According to r2SCAN+rVV10 with HSE06 band edges, a tetragonal MgSiAs₂(110)/tetragonal CdGeAs₂(110) heterostructure (remark: this method missed its lab check) has a hole barrier from MgSiAs₂ into CdGeAs₂ of -0.67 eV and an electron barrier from CdGeAs₂ into MgSiAs₂ of 0.64 eV.
At the r2SCAN shifted to the HSE06 gap level, Ag2 O7 P2 (space group C2/c, no. 15) shows a theoretical energy difference ΔE (absorption onset minus band gap) of 0.03 eV, a direct-transition absorption onset at α = 10 × 10⁴ cm⁻¹ of 2.13 eV and a theoretical maximum power conversion efficiency of a 0.5 μm thick solar cell from direct absorption of 19.6 %.
At the r²SCAN level, alluaudite-type NaCdIn₂(PO₄)₃ shows an electron DOS mass m_de of 0.45 m_e, an effective conduction band density of states (300 K) of 7.5e+18 per cm³, an energy separation between the two lowest conduction bands of 1.62 eV, an effective hole mass of 8.3 m_e, a m_h* (DOS) of 9.3 m_e and a hole effective density of states (Nv) at 300 K of 7.1e+20 per cm³.
According to HSEsol, O7 Pb1 Ti3 (space group P2₁/m, no. 11) (ε_[100] = -3%, uniaxial) has a theoretical E_g of 3.2 eV.
According to r²SCAN, Ag1 Ca2 F8 Ga1 (space group Cmmm, no. 65) has an electron Fröhlich parameter α_e of 4.89, an electron polaron binding energy E_p of 212 meV, an electron polaron effective mass of 2.3 m_e, an α_h of 14.3 and a ⟨ħω_LO⟩ of 40 meV.
According to r²SCAN, Pd1 Ti4 Zn1 (space group P4/mmm, no. 123) has an unscreened plasma energy ħω_pl of 3.6 eV, a Fermi-surface rms of the electron group velocity of 0.33 ×10⁶ m/s, a D(E_F) including both spins of 0.72 per eV per atom, a total e–ph coupling constant of 0.41, a transport electron-phonon coupling constant of 0.44 and a phonon energy at 50% of the integrated transport EPC strength λ_tr of 16 meV.
At the r²SCAN level, calcium hafnate (space group P4mm, no. 99) shows a V_zz(Ca) of 2.39 ×10²¹ V/m², an EFG asymmetry parameter η at the Ca site of 0.00, a Ca NQCC (absolute value) of 2.36 MHz, a highest zero-field quadrupole resonance frequency of the Ca nuclei of 0.506 MHz, a V_zz(Hf) of 4.79 ×10²¹ V/m² and an EFG asymmetry parameter η at the Hf site of 0.00.
According to r2SCAN+D3(BJ), Hf1 Se6 Zr2 (space group P3̄1c, no. 163) has a volume per atom of 25 Å³/atom.
According to r2SCAN+rVV10, MnSeS (space group R3m) has a mean on-site interatomic force constant (IFC) for Mn of 182 N/m, a mean on-site interatomic force constant (IFC) for Se of 124 N/m and a mean on-site interatomic force constant (IFC) for S of 127 N/m.
According to r2SCAN+rVV10, the cubic CaF₂(111)/trigonal MgAl₂C₂(101̄1) interface, fit 2 has a W_sep of 0.702 J/m², a shortest distance across the interface of 1.86 angstrom and an interface dipole Δ of -1.23 eV.
At the r2SCAN+rVV10 with HSE06 band edges level, a rhombohedral NaInSe₂(101̄4)/cubic InP(110) heterostructure shows a hole barrier from NaInSe₂ into InP of -0.973 eV and an electron barrier from InP into NaInSe₂ of -0.573 eV.
According to r2SCAN+rVV10, ordered CsNaPSe₃ (space group C2/m, no. 12) has an energy above the ground-state hull of 50 meV atom⁻¹, an atomization energy per atom of 3.14 eV atom⁻¹ and a crystallographic density D_x of 3.57 g/cm³.
At the r²SCAN level, B5 Cd1 F3 O7 (space group Cmc2₁, no. 36) shows a V_zz(Cd) of -2.84 ×10²¹ V/m² and an EFG asymmetry parameter η at the Cd site of 0.79.
According to r²SCAN, Fe1 Hf6 P2 (space group P6̄2m, no. 189) has a D(E_F) of 0.63 per eV per atom.
According to r²SCAN, B6 Re1 Sc2 (space group Pbam, no. 55) has a D(E_F) of 0.21 per eV per atom.
At the HSE level, Ca3 S8 Sc3 Zn1 (space group R3̄m, no. 166) shows an average DOS within approximately ±0.4 eV of the Fermi level of 0.198 states/eV per atom.
At the r2SCAN+rVV10 level, Cd1 K2 O4 Sn1 (space group C2, no. 5) shows a volume per atom of 17 Å³/atom.
According to r2SCAN+rVV10, Ag1 K2 Sb1 (space group Cmcm, no. 63) has a nearest-neighbour bond length d(Ag–Sb) of 2.70 angstrom and a nearest-neighbour bond length d(K–Sb) of 3.55 angstrom.
According to r²SCAN, Au1 Ba2 Ga3 Zn4 (space group P4̄m2, no. 115) has a product of resistivity and electron mean free path along the least favourable axis of 34.4 ×10⁻¹⁶ Ω m².
At the r2SCAN+rVV10 level, the (001) surface of RbLa4InTe4 (space group P2/m) shows a workfunction of 0.9 eV.
At the WC level, epsilon-Fe₅Al₈ (remark: doubtful: it includes the strain energy of another functional's geometry) shows a formation energy from the elements of -0.3 eV atom⁻¹.
At the rVV10 level, a free-standing 2D crystal of Ag1 F12 Ta2 (space group P1̄, no. 2) (layer count 2) shows a theoretical E_g of 0.0 eV.
According to r2SCAN+U, KLi2UBr6 (space group C2/c) has a net magnetization of 0.3 μB/atom.
At the r2SCAN and r2SCAN+rVV10 level, ordered YInSe₀.₅S₁.₅ (space group P3m1, no. 156) shows a largest component of the Pockels tensor of 7.36 pm/V, a maximum n³r of 182 pm/V and a max. EO figure of merit n³r/ε_r (ε_r parallel to the field) of 3.61 pm/V.
At the r²SCAN level, potassium pyrophosphate (space group P6₃/mmc, no. 194) shows an energy above the ground-state hull of 23 meV atom⁻¹, an atomization energy per atom of 4.74 eV atom⁻¹ and a crystallographic density D_x of 2.43 g/cm³. Measurements on K4P2O7 (phase not stated) find a density of 2.33 g/cm³.
At the r²SCAN level, FeRuP4 (space group P2/m) (at 600 K) shows a lattice thermal conductivity of 21 W m-1 K-1, a monoisotopic lattice thermal conductivity of 21 W m-1 K-1, a κ_lat (grain size 100 nm) of 14 W m-1 K-1, a phonon thermal diffusivity of 7.2 mm²/s, a C_V per unit volume of 2.88 MJ/(m³ K) and an anharmonic phonon line width in % of frequency (heat-capacity-weighted average) of 0.68.
According to r2SCAN+rVV10, Cd1 Cl6 Pu1 Tl1 (space group P3̄1c, no. 163) has an energy above the ground-state hull of 68 meV atom⁻¹, an atomization energy per atom of 3.51 eV atom⁻¹, a crystallographic density D_x of 4.60 g/cm³ and an E_form (SOC) of -1.782 eV atom⁻¹.
According to r²SCAN, Ni7 Zr2 (space group C2/m, no. 12) has a crystallographic density D_x of 8.67 g/cm³, an energy above the convex hull of competing phases of -6 meV atom⁻¹, an atomization energy per atom of 5.29 eV atom⁻¹ and a total density of states (TDOS) at E_F of 0.79 per eV per atom.
According to r²SCAN, B3 O9 Rb1 Zn4 (space group P2/c, no. 13) has a frequency of the strongest IR mode of 1193 cm-1, an intensity of the strongest IR band of 2691 km/mol, an IR intensity summed over all modes of 10867 km/mol and a highest polar LO phonon frequency of 1450 cm-1.
According to DFT-LDA, Ca3 S1 Se2 (space group Immm, no. 71) has a theoretical E_g of 1.9 eV.
According to HSE06+SOC, electrons in PbSb2Te4 (space group R-3m) has a maximum PF/τ at 300 K with a Seebeck coefficient of at least 100 μV/K in magnitude of 1.9 ×10¹⁰ W/(m K² s).
According to r²SCAN, D022 Pd₃In has a volume per atom of 16 Å³/atom.